Calculated properties

1. GaAlB2Sb4 (Amm2): LDA volume of the unit cell 357.1 Å³, number of atoms in the cell 16
2. WMoSe2S2 (Pm): r2SCAN+rVV10 volume of the unit cell (6 atoms) 115.7 Å³, volume per atom 19.29 Å³
3. Ga2AlAs3 (C2221): PET-OMat-S (machine-learned potential) volume of the unit cell 569.4 Å³, number of formula units Z 4
4. TiZr2NbN4 (Cmmm): PET-MAD-S 1.6 (machine-learned potential) volume of the unit cell (16 atoms) 179.6 Å³, volume per atom 11.22 Å³
5. fcc iridium: PBEsol volume of the unit cell 56.33 Å³, number of atoms in the cell 4
6. InAlO3 (P63/mmc): MACE-MPA-0+D3(BJ) (machine-learned potential) volume of the unit cell (Z = 2) 110.3 Å³
7. InGaTe3 (P63/mmc): PBE+D3(BJ) volume of the unit cell 321.3 Å³, number of formula units Z 2
8. Al2NP (P-6m2): PBE+D3(BJ) volume of the unit cell (Z = 1) 76.98 Å³, volume per atom 19.25 Å³
9. Pb4MnSe2Te3 (I4mm): PBEsol (remark: not the ground state) volume of the unit cell 591.4 Å³, number of formula units Z 2
10. SrGa3 (Pm-3m): MACE-MPA-0 (machine-learned potential) volume of the unit cell (4 atoms) 94.08 Å³
11. ZrIr6Al5 (Cmmm): r2SCAN volume of the unit cell (24 atoms) 343.0 Å³
12. VCuAl (P4/nmm): PET-OMAD-S (machine-learned potential) volume of the unit cell 78.62 Å³, number of atoms in the cell 6, volume per atom 13.10 Å³
13. ZrSiSe (P4/nmm): PET-OMAD-S (machine-learned potential) volume of the unit cell 107.7 Å³, number of atoms in the cell 6, volume per atom 17.95 Å³
14. α-silver gallium oxide (R-3m): MACE-MPA-0 (machine-learned potential) volume of the unit cell (hexagonal axes, Z = 3) 150.7 Å³
15. PbAl2TiO6 (I-42m): SevenNet-0 (machine-learned potential) volume of the unit cell (20 atoms) 208.1 Å³, volume per atom 10.40 Å³
16. pyrochlore scandium pyrogermanate: SevenNet-l3i5 (machine-learned potential) volume of the unit cell 920.8 Å³, number of formula units Z 8
17. MnIrCoAl (P4/nmm): PBEsol volume of the unit cell (8 atoms) 99.89 Å³
18. Sc2PtHgSn2 (P-4m2): HSE06 volume of the unit cell 136.6 Å³, number of formula units Z 1, volume per atom 22.76 Å³
19. Li3Ca2Ni3N3 (P2/m): r2SCAN volume of the unit cell 147.4 Å³, number of formula units Z 1
20. modified-fluorite ruthenium dioxide: PBEsol volume of the unit cell 111.8 Å³, number of atoms in the cell 12
21. TaNbNi8 (P4/m): r2SCAN volume of the unit cell 117.4 Å³, number of formula units Z 1
22. Cu3Au-type PdCu3: MS2 volume of the unit cell (4 atoms) 48.80 Å³
23. Na5BiF8 (C2/m): SevenNet-0 (machine-learned potential) volume of the unit cell 459.0 Å³, number of atoms in the cell 28
24. SnPb3SeTe3 (R3m): GFN1-xTB (tight binding) volume of the unit cell (hexagonal axes, Z = 3) 666.7 Å³, volume per atom 27.78 Å³